formula	space group	method	result
BaGa2O4	C2	DFT-r2SCAN	cell volume (28 atoms) 486.4 Å³
HfTe2	P-3m1	DFT (LDA)	unit-cell volume (Z = 1) 82.92 Å³; volume per atom 27.64 Å³
HfTaSi	Ima2	DFT-r2SCAN	volume of the unit cell (Z = 4) 205.5 Å³
Ni3Zn3GaBi	Amm2	PET-OMat-S (machine-learned potential)	conventional cell volume 246.8 Å³; number of atoms in the cell 16
MgZn2O3	Cm	DFT-PBEsol	cell volume 284.3 Å³; number of formula units Z 4
ZnGaSiN3	Cc	MACE-MPA-0 (machine-learned potential)	unit-cell volume 263.4 Å³; number of formula units Z 4
Fe3TeI5	Cm	r2SCAN+U+rVV10	cell volume (Z = 6) 1801 Å³; volume per atom 33.35 Å³
Cd2VO4	C2/m	DFT-PBEsol	unit cell volume (Z = 2) 182.4 Å³; volume per atom 13.03 Å³
Sc6Sn2O	P-3m1	DFT-r2SCAN	unit cell volume 179.3 Å³; number of atoms in the cell 9
ZnIn2	Fm-3m	DFT-HSE06	volume of the unit cell 287.9 Å³; number of formula units Z 4
ScGe3	Cmcm	DFT-r2SCAN	cell volume (Z = 4) 295.5 Å³
TaW2S6	Cm	rVV10	unit cell volume (Z = 2) 340.8 Å³; volume per atom 18.93 Å³
TaPtSi	Pnma	vdW-DF-cx	unit cell volume (Z = 4) 181.8 Å³; volume per atom 15.15 Å³
La2Pd4CuAl3	P-4m2	DFT-r2SCAN	unit-cell volume 194.3 Å³; number of formula units Z 1
Ag2ZnGeSe4	Fmm2	DFT-r2SCAN	cell volume (32 atoms) 794.8 Å³; volume per atom 24.84 Å³
wurtzite GaSb	P63mc	DFT-PBE	cell volume V 119.9 Å³; number of formula units Z 2
Pt2Mo-type VNi2	Immm	MACE-MPA-0 (machine-learned potential)	volume of the unit cell (6 atoms) 69.40 Å³
ZrSnO4	Pc	DFT-PBE	volume of the conventional unit cell 146.3 Å³; number of atoms in the cell 12
Ba2MgFe2B2P4O18	P1	r2SCAN+U	volume of the unit cell (Z = 1) 387.7 Å³
Ag2AuSb4	C2/m	MS-PBEl	cell volume V (Z = 2) 341.7 Å³
Ru4Ge3Si	R3	PET-OMat-S+D3(BJ) (machine-learned potential)	conventional cell volume (hexagonal axes) 331.4 Å³; number of formula units Z 3
Cu2CdSiSe4	I-42m	DFT-PBEsol	cell volume (Z = 2) 350.6 Å³
Gd3O4Cl	Cmcm	DFT-r2SCAN	unit-cell volume 568.0 Å³; number of atoms in the cell 32
Li2AgNbO4	P-6m2	MACE-MPA-0 (machine-learned potential)	unit-cell volume (8 atoms) 106.2 Å³
RhPd3ZnIn3	P4/nmm	DFT-r2SCAN	unit-cell volume (Z = 2) 261.4 Å³
Zn2HfSiO6	R3	vdW-DF	unit cell volume (hexagonal axes) 324.8 Å³; number of formula units Z 3; volume per atom 10.83 Å³
W17O47	P2/m	r2SCANh	volume of the unit cell (64 atoms) 853.1 Å³
YAgSSe	R-3m	MACE-MPA-0 (machine-learned potential)	unit cell volume (hexagonal axes) 569.6 Å³; number of atoms in the cell 24; volume per atom 23.73 Å³
Rb4PtPdF12	R-3m	PET-MAD-S 1.6+D3(BJ) (machine-learned potential)	unit cell volume (hexagonal axes) 908.2 Å³; number of formula units Z 3
2H-AuAlO2	P63/mmc	DFT-r2SCAN	volume of the unit cell (8 atoms) 89.04 Å³
ordered Ti0.5Zr0.5Mo2N3	P3m1	WC	unit cell volume 122.3 Å³; number of atoms in the cell 12
Ir7Pt	Fmm2	DFT-r2SCAN	unit cell volume 463.5 Å³; number of formula units Z 4